First-principles data

At the DFT-r2SCAN level, CrZnNa2F7 (Imma) (remark: another spin order may be lower) shows a total spin moment per formula unit of 2.99 μB.
According to r2SCAN+rVV10, TaRaSe3 (P6_3/mmc) has a net magnetic moment of 0.00 μB per formula unit.
According to DFT-r2SCAN, Li5BC2 (C2/m) has a total spin moment per formula unit of 0.00 μB.
At the DFT-PBEsol level, Ni4CoFe (C2/m) shows a magnetic moment of 6.58 μB/formula unit.
According to r2SCAN+rVV10, C4H14Cl2N2OV (C2/c) has a magnetic moment of 1.00 μB/formula unit.
At the r2SCAN+rVV10 level, Li2HgTe2 (I-42d) shows a net magnetic moment of 0.00 μB per formula unit.
According to DFT-r2SCAN, NiCr3Ru4B8O24 (P-1) (remark: the magnetic order is undecided) has a total magnetic moment of 0.00 μB per formula unit.
According to revTPSS, Au3Be4 (R-3) has a magnetic moment of 0.00 μB/formula unit.